Calculated properties

r²SCAN run on AgSnGe₂Se₄ [Fmm2] finished: unit cell volume = 740.5 Å³, number of formula units Z = 4
rVV10 run on Ga₈Te₃Se₅ [Cm] finished: unit cell volume (32 atoms) = 891.8 Å³, volume per atom = 27.87 Å³
r2SCAN+rVV10 run on BaBeTiO₄ [P3] finished: unit cell volume (7 atoms) = 95.90 Å³, volume per atom = 13.70 Å³
r²SCAN run on NaNCO [R3m] finished: unit cell volume (hexagonal axes, Z = 3) = 165.5 Å³, volume per atom = 13.79 Å³
GGA-PBEsol run on Co₄CuNi₃P₄ [I-42m] finished: unit cell volume = 256.2 Å³, number of atoms in the cell = 24
r²SCAN run on Sr₃NiGa₃ [C2/m] finished: unit cell volume (Z = 4) = 748.7 Å³
r2SCAN+D3(BJ) run on Ga₂TeSe [R3m] finished: unit cell volume (hexagonal axes, 12 atoms) = 329.3 Å³, volume per atom = 27.44 Å³
HSE run on CaBiSe₃ [C2/m] finished: unit cell volume = 629.5 Å³, number of formula units Z = 4
PET-MAD-S 1.6 (machine-learned potential) run on IrSn [Cmcm] finished: unit cell volume (Z = 4) = 155.3 Å³, volume per atom = 19.42 Å³
GGA-PBEsol run on Nb₂CSi [P6₃/mmc] finished: unit cell volume (Z = 2) = 109.1 Å³
mBEEF run on Ti₆PtTe₂ [P-62m] finished: unit cell volume (9 atoms) = 159.6 Å³
GGA-PBEsol run on Sr₄BiBr₅ [C2/m] finished: unit cell volume = 752.9 Å³, number of atoms in the cell = 20
PET-MAD (a learned potential that was trained on r2SCAN), at its own relaxed structure and not DFT's run on Ir2S3 [Pbcn] finished: unit cell volume (Z = 4) = 317.4 Å³
r²SCAN run on YbPd₂Ge₂ [I4/mmm] finished: unit cell volume (Z = 2) = 183.3 Å³
GGA-PBEsol run on α-ThCl₄ finished: unit cell volume = 529.4 Å³, number of formula units Z = 4, volume per atom = 26.47 Å³
GGA-PBEsol run on Ba₂LiAg₃In₄ [P-4m2] finished: unit cell volume = 260.2 Å³, number of formula units Z = 1
r²SCAN run on Cs₂IBr [P4/mmm] finished: unit cell volume = 218.3 Å³, number of atoms in the cell = 4
r²SCAN run on VW₃ [Fm-3m] finished: unit cell volume = 243.5 Å³, number of formula units Z = 4, volume per atom = 15.22 Å³
r²SCAN run on α-Ta₅Si₃ finished: unit cell volume = 505.3 Å³, number of formula units Z = 4
PET-OMat-S (machine-learned potential) run on TiAgGa2 [I-4m2] finished: unit cell volume = 134.1 Å³, number of formula units Z = 2
r²SCAN run on SrLaTiO₄ [Cmcm] finished: unit cell volume (28 atoms) = 385.8 Å³
GGA-PBEsol run on AlInWO6 [P312] finished: unit cell volume (Z = 1) = 94.64 Å³, volume per atom = 10.52 Å³
PET-OMat (a learned potential that was trained on PBE), at its own relaxed structure and not DFT's run on barite-type SrSO₄ finished: unit cell volume = 321.6 Å³, number of atoms in the cell = 24
r²SCAN run on Ti2Ge2SbSe [P4/nmm] finished: unit cell volume (Z = 2) = 215.2 Å³, volume per atom = 17.93 Å³